First-principles data

crystal, symmetry, functional, remark, result
monoclinic PtTiS4, #12, r2SCAN+rVV10, -, enthalpy of formation -0.90 eV per atom
orthorhombic Ba2MgAs2, #36, HSE06+SOC, -, Seebeck coefficient α at 900 K without doping -325 uV/K
NbP2, C2/m, r2SCAN+SOC, "The undoped crystal's own electrons and holes change the coefficient by 10 μV/K or more up to 10²⁰ per cm³ at 300 K, up to 10²¹ at 600 K and up to 10²¹ at 900 K, and the second set's often at heavier doping and lower temperature too. Those values, of which some even have their sign reversed, hang on the overlap, and on giving electrons and holes the same relaxation time. r2SCAN can close a real gap. HSE06 gives these bands no gap", intrinsic Seebeck coefficient along the direction of highest electrical conductivity at 300 K -2 uV/K; intrinsic Seebeck coefficient along the direction of highest electrical conductivity at 600 K -24 uV/K; intrinsic Seebeck coefficient along the direction of highest electrical conductivity at 900 K -42 uV/K; undoped Seebeck coefficient along the second-best conducting direction at 300 K 63 uV/K; undoped Seebeck coefficient along the second-best conducting direction at 600 K 53 uV/K; undoped Seebeck coefficient along the second-best conducting direction at 900 K 29 uV/K
Ge27Te73 glass (at.%), -, r2SCAN+rVV10, a learned potential made the glass; its conductivities tend to be high, minimum thermal conductivity at 300 K (Cahill-Pohl model) 0.23 W m⁻¹ K⁻¹; high-temperature minimum thermal conductivity (Cahill model) 0.24 W m⁻¹ K⁻¹; longitudinal sound speed cL 2.18 km s⁻¹; shear sound velocity 1.18 km s⁻¹
BaLa2MnSe5, I4/mcm, HSE06, -, computed Eg (direct) 1.66 eV
tetragonal Li2SrHfO4, #121, r2SCAN, -, magnetic moment per atom 0.00 Bohr magnetons per atom
PdSbO4, Cmmm, r2SCAN, -, average QTAIM charge of Pd 1.41 e; average QTAIM charge of Sb 2.98 e; average QTAIM charge of O -1.10 e
C20H10O4, P-1, r2SCAN+rVV10, -, formation energy relative to the convex hull 311 meV per atom; crystal binding energy relative to isolated atoms 5.64 eV per atom; ρ_calc 1.54 g/cc